Ni<sub>3</sub>PdB<sub>2</sub> (Fmm2, orthorhombic)
functional: DFT-HSE06
D(E) averaged from about 0.2 eV below to about 0.2 eV above E<sub>F</sub>: 0.355 states/eV per atom

4H-silicon carbide, substitutional Ni on the C site (Ni<sub>C</sub>), 2a site (0, 0, 0.19), most favorable growth conditions for the defect
functional: r²SCAN with HSE06 band edges
formation energy (charge +2, Fermi level at VBM): 1.97 eV
formation energy (charge +1, Fermi level at VBM): 3.50 eV
formation energy (charge 0, Fermi level at VBM): 5.54 eV
formation energy (charge -1, Fermi level at VBM): 8.36 eV
formation energy (charge -2, Fermi level at VBM): 11.60 eV

Rh<sub>6</sub>CaGe<sub>3</sub>Si (P-6m2, hexagonal)
functional: DFT-r2SCAN
electric field gradient V<sub>zz</sub> at Ca: -1.18 ×10²¹ V/m²
η of the EFG at Ca: 0.00
size of the Ca NMR quadrupolar coupling C<sub>Q</sub>: 1.16 MHz
highest nuclear quadrupole resonance frequency of calcium: 0.249 MHz
electric field gradient V<sub>zz</sub> at Ge: 8.29 ×10²¹ V/m²
η of the EFG at Ge: 0.42

P-3m1 SiTe2(10-10) on P-3m1 AgScSe2(10-10)
functional: r²SCAN+rVV10
remark: this method failed a lab check: work of separation
work per unit area to separate the interface into two free surfaces: 0.39 J/m2

PtIrRhFe (Pmmm, orthorhombic)
functional: DFT-r2SCAN
electric field gradient V<sub>zz</sub> at Fe: -1.00 ×10²¹ V/m²
η of the EFG at Fe: 0.89
electric field gradient V<sub>zz</sub> at Rh: -1.94 ×10²¹ V/m²
η of the EFG at Rh: 0.16

VS<sub>2</sub> (vanadium disulfide) (R-3m, rhombohedral)
functional: DFT-HSE06
calculated energy band gap: 0.43 eV

Ga<sub>2</sub>InAg<sub>3</sub>Se<sub>6</sub> (103) (I-4, tetragonal), outermost layer 2 Se, subsurface Se and 3 Ga, from the bulk band edges
functional: r²SCAN+rVV10
E<sub>vac</sub> − E<sub>VBM</sub>: 5.72 eV

GdI<sub>3</sub> (gadolinium iodide) (C2/m, monoclinic)
functional: r²SCAN+rVV10
calculated energy band gap: 2.55 eV